Simulation summary

Formula & Symmetry & Case & Theory & Remark & Result \\
\hline
SrAlF5 & C2/c & - & DFT-r2SCAN & - & electrons per atom (filled shells, Al 3p) 0.5; band centre from the valence band top (filled shells, Al 3p) -3.00 eV; electrons per atom (filled shells, F 2p) 5.7; band centre from the valence band top (filled shells, F 2p) -1.62 eV \\
Ga2PtIrCo2Mn2 & P-4m2 & - & DFT-r2SCAN & - & states at Fermi level with spin-orbit coupling 0.34 per eV per atom \\
Hf4Ni4AlGaSb2 & I-4 & - & HLE17 & doubtful: the gap is so narrow that the bands may be inverted & hole mass (harmonic mean over directions) 0.817 m_e \\
Mo3Fe2NaO12 & P-1 & - & DFT-HSE06 & - & sizes of the largest moments within atomic spheres (Fe) 4.03 μB; sizes of the largest moments within atomic spheres (O) 0.11 μB \\
Au4CuMg2La & R-3m & - & DFT-r2SCAN & - & permittivity at 633 nm (ε1) -17; permittivity at 633 nm (ε2) 17 \\
Al3Pt4Mg & Pmma & - & DFT-r2SCAN & - & volume 14.6 Å³/atom \\
In2Ni & Fm-3m & - & HISS & - & volume 19.2 Å³/atom \\
AuRhGeS4 & Imma & -0.75% biaxial strain in the (100) plane & DFT-HSE06 & - & computed smallest direct gap 1.524 eV; energy relative to the unstrained cell 1.286 meV/atom; mean in-plane stress, positive in tension -1.429 GPa \\
Pt2CoMo & Pmm2 & spin-parallel state & HISS & - & magnetic moment 0.62 μB/atom \\
TiAs2O7 & C2/c & hole-type charge carriers & HSE06 with spin–orbit coupling & - & highest power factor over relaxation time (300 K) 8.5 ×10¹⁰ W/(m K² s); highest power factor over relaxation time (600 K) 13 ×10¹⁰ W/(m K² s) \\
MnTaRb2F6 & Fm-3m & - & DFT-r2SCAN & - & lowest optical phonon at the zone centre (negative if imaginary) -37.79 cm⁻¹ \\
GaAg3Ba & Fmm2 & - & DFT-r2SCAN & - & volume 24.1 Å³/atom \\
In2Ra3O5Cl2 & I4/mmm & temp. 300 K & DFT-r2SCAN & - & lattice thermal conductivity 2.2 W/(m K); isotopically pure lattice thermal conductivity 2.2 W/(m K); lattice thermal conductivity in 100 nm grains 1.7 W/(m K); lattice thermal diffusivity 1.2 mm²/s; isochoric heat capacity 1.86 MJ/(m³ K); heat capacity weighted anharmonic linewidth percent of frequency 4.1 \\
CrLiBr4 & P2/m & 2D sheet, 3 layers thick & rVV10 & - & cleavage energy 0.31 J/m2 \\
C9H5CrNO4 & P21/c & H-site vacancy, Wyckoff position 4e at (0.47, 0.16, 0.99) & DFT-HSE06 & - & transition level above valence band (+1/0) 0.84 eV; transition level below conduction band (+1/0) 1.85 eV \\
Ga2AuPdBa & P4/nmm & - & DFT-r2SCAN & - & bulk modulus 69 GPa \\